Simulation summary

Within a learned potential, quasi-harmonic to first order, at constant pressure, on a structure that the potential relaxed and DFT didn't, Co3 Ge7 [Im3̄m] is found to have a molar heat capacity Cp at 300 K using a machine-learning force field of 238 J/(mol K).
Within PET-OMAD, quasi-harmonic to first order, at constant pressure (on a structure that the potential relaxed and DFT didn't), B1 Hf3 N1 [R3̄m] is found to have a molar heat capacity Cp at 300 K using a machine-learning force field of 103.0 J/(mol K).
Within a learned potential, quasi-harmonic to first order, at constant pressure, on a structure that the potential relaxed and DFT didn't, Zr5IrBi3 [P63/mcm] is found to have a molar heat capacity Cp at 300 K using a machine-learning force field of 221.4 J/(mol K).
Within a learned potential, quasi-harmonic to first order, at constant pressure, on a structure that the potential relaxed and DFT didn't, La1 Na1 O2 [Fd3̄m] is found to have a molar heat capacity Cp at 300 K using a machine-learning force field of 91.6 J/(mol K).
Within a learned potential, quasi-harmonic to first order, at constant pressure, on a structure that the potential relaxed and DFT didn't, inverse perovskite Dy₃InN is found to have a molar heat capacity Cp at 300 K using a machine-learning force field of 117.0 J/(mol K).
Bi2 Th1 [P4/nmm] was studied in PET-OMat, quasi-harmonic to first order, at constant pressure, on a structure that the potential relaxed and DFT didn't, where its molar heat capacity Cp at 300 K using a machine-learning force field equals 75.0 J/(mol K).
Within a learned potential, quasi-harmonic to first order, at constant pressure, on a structure that the potential relaxed and DFT didn't, C6 Lu1 Nd2 [I4/mmm] is found to have a molar heat capacity Cp at 300 K using a machine-learning force field of 171.9 J/(mol K).
Within a learned potential, quasi-harmonic to first order, at constant pressure, on a structure that the potential relaxed and DFT didn't, zircon-type LaVO₄ is found to have a molar heat capacity Cp at 300 K using a machine-learning force field of 112.8 J/(mol K).
Zn2V2O7 [P21/c] was studied in a learned potential, quasi-harmonic to first order, at constant pressure, on a structure that the potential relaxed and DFT didn't, where its molar heat capacity Cp at 300 K using a machine-learning force field equals 206 J/(mol K).
Dy3 Hg2 Sn2 Tl1 [Cmcm] was studied in a learned potential, quasi-harmonic to first order, at constant pressure, on a structure that the potential relaxed and DFT didn't, where its molar heat capacity Cp at 300 K using a machine-learning force field equals 201.6 J/(mol K).
Within a learned potential, quasi-harmonic to first order, at constant pressure, on a structure that the potential relaxed and DFT didn't, In3 La4 [I4̄3d] is found to have a molar heat capacity Cp at 300 K using a machine-learning force field of 174.3 J/(mol K).
Within a learned potential, quasi-harmonic to first order, at constant pressure, on a structure that the potential relaxed and DFT didn't, Dy3 Ga4 Pt4 [Immm] is found to have a molar heat capacity Cp at 300 K using a machine-learning force field of 271 J/(mol K).